Calculated properties

## MoIr₇ in P6̄m2
DFT-r2SCAN results
formation energy: -0.11 eV/atom

## TiNbGaC in P63/mmc, random alloy
DFT-r2SCAN results
formation energy: -0.75 eV/atom

## YBiCoO₆ in P1̄
r²SCAN+U+rVV10 results
formation energy: -1.72 eV/atom

## Li₃CrU₃S₈ in R3̄m
DFT-r2SCAN results
formation energy: -1.62 eV/atom

## silver indium selenide in Pmn2₁
DFT-HSE06 results
remark: doubtful: it includes the strain energy of another functional's geometry
formation energy: -0.48 eV/atom
measured: AgInSe2 (I-42d): formation enthalpy -241.8 kJ/mol, or -0.6265 eV/atom

## Au₈Al₂Ge in C2/m
DFT-r2SCAN results
formation energy: -0.12 eV/atom

## ZnGaAlO₄ in Imma
DFT-r2SCAN results
formation energy: -2.45 eV/atom

## TaGeSb in P4/nmm
RPA@r²SCAN results
formation energy: -0.28 eV/atom

## permingeatite (Cu₃SbSe₄)
revPBE results
formation energy: -0.15 eV/atom
measured: formation enthalpy -178.6 kJ/mol (298 K, EMF)

## Pd6Te3Se in R3
DFT-r2SCAN results
formation energy: -0.38 eV/atom

## NbWPt₂ in Pmmm
SCAN results
remark: doubtful: it includes the strain energy of another functional's geometry
formation energy: -0.57 eV/atom

## SrAu₅Al₂ in Immm
DFT-r2SCAN results
formation energy: -0.51 eV/atom

## Li₂TlLaO₄ in I4̄2m
DFT-r2SCAN results
formation energy: -2.13 eV/atom

## Ba2CuO2Br in R-3m
r²SCAN+rVV10 results
formation energy: -2.28 eV/atom

## SrBeSi2As4 in I-4
PBEsol+D3 results
remark: doubtful: it relaxed to a cell whose proportions differ from the given one's by over 8%
formation energy: -0.15 eV/atom

## SbAsO₄ in I4₁/a
WC results
formation energy: -1.10 eV/atom

## Cu₃VO₅ in P2₁/m
r²SCAN+U results
formation energy: -1.32 eV/atom

## Tl2YInBr6 in R3
r²SCAN+rVV10 results
formation energy: -1.35 eV/atom

## Hf₂Co₇ in Fmmm
DFT-r2SCAN results
formation energy: -0.20 eV/atom

## LaHf2Ni in P4/mmm
r²SCAN+rVV10 results
formation energy: 0.00 eV/atom

## La₃Sb₂Te in P3̄m1
DFT-HSE06 results
formation energy: -1.66 eV/atom

## RaCu₃O₄ in Cmmm
DFT-r2SCAN results
formation energy: -1.26 eV/atom

## Pb₃S₂Se in P4/mmm
r²SCAN-L results
remark: doubtful: it includes the strain energy of another functional's geometry
formation energy: -0.69 eV/atom

## Y₂CoGe₃ in Cm
DFT-r2SCAN results
formation energy: -0.62 eV/atom

## NbRu₅Al₄ in P4/mmm
BEEF-vdW results
formation energy: -0.64 eV/atom

## La₂PtSe in P6₃/mmc
r²SCAN+rVV10 results
formation energy: -1.66 eV/atom

## Mg₃Cu₂Ga₄ in C2/m
DFT-r2SCAN results
formation energy: -0.15 eV/atom

## allochalcoselite (PbCu₆O₂(SeO₃)₂Cl₅)
r²SCAN+U+rVV10 results
formation energy: -0.91 eV/atom

## YScPdAg in P4mm
DFT-r2SCAN results
formation energy: -0.58 eV/atom

## TlNaS in P4/nmm
DFT-r2SCAN results
formation energy: -0.80 eV/atom

## CaMgZn in P4/nmm
DFT-r2SCAN results
formation energy: -0.20 eV/atom

## TiNi₂B₄ in Immm
DFT-r2SCAN results
remark: doubtful: it includes the strain energy of another functional's geometry
formation energy: -0.58 eV/atom